According to DFT-r2SCAN, MnPd7P2(103) (I4/mmm, no. 139) (Pd termination above Pd and Pd) has a work function of 4.5 eV.